Formula & Space group & Theory & Result \\
\hline
CuFe₂Hf₅ & Cmcm & DFT-r2SCAN & cell volume 571.2 Å³; number of atoms in the cell 32 \\
SnInSbTe & R3m & r²SCAN+rVV10 & unit cell volume (hexagonal axes, Z = 3) 349.0 Å³; volume per atom 29.08 Å³ \\